{"compound": "ordered CuAlSe0.5S1.5(110) surface", "space_group": "C2", "system": "S-terminated, with Al beneath, from the bulk band edges", "method": "HSE", "surface electron affinity [eV]": 3.3}